First-principles data

DFT-r2SCAN gives orthorhombic CsCuAlF6 (Imma, No. 74) a dNN(Al–F) of 1.79 Å, a dNN(Cu–F) of 1.90 Å and a dNN(Cs–F) of 3.04 Å. DFT-r2SCAN gives SrCa2Al4 (Immm) an imaginary part of the dielectric constant due to interband transitions at 3 eV of 9.4 and an imaginary part of the dielectric constant due to interband transitions at 5 eV of 4.4. DFT-r2SCAN gives rhombohedral Sc4Ni2RhAu (R-3m, No. 166) an imaginary part of the dielectric constant due to interband transitions at 0.5 eV of 50, an imaginary part of the dielectric constant due to interband transitions at 0.75 eV of 35, an imaginary part of the dielectric constant due to interband transitions at 1 eV of 15, an imaginary part of the dielectric constant due to interband transitions at 1.25 eV of 9.3, an imaginary part of the dielectric constant due to interband transitions at 1.5 eV of 8.3 and an imaginary part of the dielectric constant due to interband transitions at 2 eV of 7.4. r²SCAN with spin–orbit coupling predicts that conduction-band electrons in orthorhombic La2Te2S (Cmc21, No. 36) has a maximum S²σ/τ at 300 K of 3.5 ×10¹⁰ W/(m K² s), a maximum S²σ/τ at 600 K of 8.9 ×10¹⁰ W/(m K² s) and a maximum S²σ/τ at 900 K of 14 ×10¹⁰ W/(m K² s). DFT-r2SCAN gives monoclinic Ca2ScHfAs4 (P2/m, No. 10) a CIELAB lightness L* of 68, a CIELAB a* of -5, a CIELAB b* of 9 and a chroma (C*ab) of 11. r²SCAN+rVV10 gives hexagonal Cu3Ag (P-6m2, No. 187) an E_form of 0.12 eV atom⁻¹. r²SCAN+U gives orthorhombic CuCoMnO4 (C2221, No. 20) a dNN(Mn–O) of 1.86 Å, a dNN(Co–O) of 1.94 Å and a dNN(Cu–O) of 1.96 Å. DFT-r2SCAN gives monoclinic CoMn2Se4 (C2/m, No. 12) a shear modulus μ of 30.5 GPa, a Young's modulus of 80.3 GPa, a Poisson's coefficient ν of 0.32, a calculated density of 6.10 g cm⁻³, a bulk modulus (K) of 73.0 GPa and an elastic anisotropy index Aᵁ of 0.14.